Calculated properties

Crystal & Space group & Case & Functional & Remark & Result & measured \\
\hline
Se2 Te2 Ti1 Zr1 & No. 6 & 2D sheet, 2 layers & DFT (r2SCAN) & - & mean density of states in a window of roughly ±0.2 eV centred on E$_{F}$ 0.212 states/eV per atom & - \\
Al10 Au5 Gd2 Si2 & No. 139 & - & DFT (r2SCAN) & - & compression modulus 113 GPa & - \\
cubic ZnSe(100) with a rhombohedral Ba$_{2}$NF(10$\bar{1}$4) overlayer & - & - & r²SCAN+rVV10 & - & separation work 1.10 J m-2; shortest interatomic distance across the interface 1.87 Å; interface dipole Δ -1.73 eV & - \\
Ag1 Cl5 Na4 & No. 71 & - & hybrid DFT (HSE06) & - & theoretical bandgap energy 4.2 eV & - \\
3R-tungsten diselenide & - & N atom occupying a Se lattice site, site 3a at 0 0 0.25, in the growth that favours it most & r²SCAN+rVV10 with HSE06 band edges & - & formation energy with the Fermi level at midgap 0.90 eV & - \\
Br2 Nb1 & No. 12 & - & r²SCAN+rVV10 & - & sliding barrier ΔE$_{slide}$ 2.18 meV/Å^2 & - \\
film of monoclinic MoO$_{2}$(010) on cubic Ge(100) & - & - & r²SCAN+rVV10 with HSE06 band edges & this method failed a lab check: a barrier's change between two metals on one substrate & E$_{c}$ − E$_{F}$ at the interface 0.88 eV; E$_{F}$ − E$_{v}$ at the interface -0.21 eV & - \\
Hf1 Li2 O4 Zn1 & No. 119 & - & DFT (r2SCAN) & - & cohesive energy including spin-orbit coupling 5.37 eV atom⁻¹ & - \\
Hf2 In5 Mg1 & No. 55 & - & DFT (r2SCAN) & - & interband ε$_{2}$ averaged over 800–2500 nm 34 & - \\
In5 Pb3 & No. 123 & - & DFT (r2SCAN) & - & interband part of Im ε(ω) at a photon energy of 3 eV 8.1; interband part of Im ε(ω) at a photon energy of 5 eV 1.3 & - \\
Cl1 Dy1 O3 Ti1 & No. 12 & at 300 K & DFT (r2SCAN) & - & lattice thermal conductivity κ$_{L}$ of an individual 100 nm crystallite along the a axis 2.7 W/(m K); phonon thermal conductivity in the b direction inside one 100 nm grain 4.6 W/(m K); lattice thermal conductivity along the c axis within a single 100 nm grain 1.6 W/(m K) & - \\
Au1 Mg1 Pd1 Y1 & - & (110)-cut slab, about 12 Å thick, with Zn for the outermost Au & DFT (PBEsol) & - & mean density of states in a window of roughly ±0.2 eV centred on E$_{F}$ 0.630 states/eV per atom & - \\
LiAlTe$_{2}$ (lithium aluminum telluride) & No. 122 & N atom occupying a Te lattice site, in the growth that favours it most & r²SCAN+rVV10 with HSE06 band edges & further charges may be stable & formation energy with the Fermi level at midgap 2.20 eV & - \\
xenotime holmium phosphate (100) surface & - & terminated by O over HoPO$_{2}$, from the bulk band edges & hybrid DFT (HSE06) & 4f levels left out & conduction band minimum below the vacuum level 0.8 eV & - \\
S3 Se2 Te1 Ti3 & No. 146 & at 0.5 GPa & vdW-DF-C09 & - & volume per atom 21 Å3/atom & - \\
Ac1 H2 O6 Pu1 & No. 2 & - & DFT (r2SCAN) & - & volume per atom 13 Å3/atom & - \\
Cd1 Lu3 N1 & No. 221 & - & DFT (r2SCAN) & - & L* 74; colour parameter a* -5; b* -2; CIELAB chroma 5 & - \\
Ge3 Pt1 Sc4 & No. 25 & - & DFT (r2SCAN) & - & nearest-neighbour spacing d(Ge–Ge) 2.61 Å; Pt–Ge nearest-neighbor distance 2.65 Å; Sc–Pt nearest-neighbor distance 2.72 Å; Sc–Ge nearest-neighbor distance 2.77 Å & - \\
In3Al2AsSb4 & R3m & -2% biaxial strain in the (10-10) plane & SevenNet-0 (machine-learned potential) & - & volume per atom 32 Å3/atom & - \\
Ag2 S6 U1 Y2 & No. 12 & - & r²SCAN shifted to the HSE06 gap & - & theoretical E$_{onset}$ − E$_{g}$ 0.32 eV; direct absorption edge (α = 10 μm⁻¹) 4.16 eV; direct contribution to the absorption coefficient at 589 nm 0.00 per μm; ideal PCE at 0.5 μm absorber thickness (direct transitions only) 6.6 % & - \\
Ga1 Ru1 V2 & No. 71 & - & DFT (r2SCAN) & - & enthalpy of formation -0.3 eV atom⁻¹ & - \\
P2/c InNbO4(010) on C2/c Ta2O5(111) & - & - & r²SCAN+rVV10 with HSE06 band edges & - & hole barrier from the film into the substrate -0.275 eV; electron barrier from the substrate into the film -0.0929 eV & - \\
C40 tungsten disilicide & - & - & DFT (r2SCAN) & - & mean coefficient of linear thermal expansion at 100 K 3.2 ppm/°C; mean coefficient of linear thermal expansion at 200 K 6.0 ppm/°C; mean coefficient of linear thermal expansion at 300 K 7.1 ppm/°C; mean coefficient of linear thermal expansion at 400 K 7.6 ppm/°C; mean coefficient of linear thermal expansion at 500 K 7.8 ppm/°C; mean coefficient of linear thermal expansion at 700 K 8.1 ppm/°C & WSi2 (C11b, I4/mmm): linear thermal expansion coefficient = 8.28 10⁻⁶/K \\
Ga$_{2}$Te$_{3}$ (gallium(III) telluride) & No. 136 & - & r²SCAN+rVV10 & - & net magnetic moment μ 0.0 μB/atom & - \\
Ga1 Mn1 S7 Sm3 & No. 173 & - & DFT (r2SCAN) & - & m$_{e}$* in the ab plane 4.6 m0; electron mass parallel to the c-axis 1.3 m0 & - \\
Ag1 Cu1 F3 & No. 12 & - & DFT (r2SCAN) & - & C$_{11}$ 63.6 GPa; C$_{12}$ 53.9 GPa; C$_{13}$ 49.9 GPa; C$_{22}$ 212 GPa; C$_{23}$ 90.8 GPa; C$_{33}$ 114 GPa & - \\
Br5 Mn2 Pb1 Se1 Tl1 & No. 11 & - & r²SCAN+U+rVV10 & - & enthalpy of formation -1.1 eV atom⁻¹ & - \\
orthorhombic dicalcium stannide & - & Fe atom occupying a Ca lattice site, site 4c at 0.16 0.25 0.57, in the growth that favours it most & r²SCAN with HSE06 band edges & - & formation energy with the Fermi level at midgap 1.69 eV & - \\
Ga1 Re1 Si1 & No. 129 & - & hybrid DFT (HSE06) & - & volume per atom 14 Å3/atom & - \\
SrC$_{2}$O$_{4}$·H$_{2}$O & No. 2 & hole carriers & HSE06 + SOC & The holes are so heavy that they may hop rather than move in bands, which the calculation assumes & maximum power factor divided by relaxation time at 300 K 14 ×10¹⁰ W/(m K² s); maximum power factor divided by relaxation time at 600 K 16 ×10¹⁰ W/(m K² s); maximum power factor divided by relaxation time at 900 K 16 ×10¹⁰ W/(m K² s) & - \\
Ge2 Ni3 Ru1 Si2 & No. 38 & +1% uniaxial strain along [010] & DFT (r2SCAN) & - & volume per atom 13 Å3/atom & - \\
Li1 P1 S2 Tm2 & No. 164 & - & DFT (r2SCAN) & - & ρ$_{calc}$ 5.96 g/cm³; formation energy with respect to competing phases 9 meV/atom & - \\